Calculated properties

With HSE06+D3, we obtain for CuAg3TeS (#109) a total spin moment of 0.00 μB per formula unit.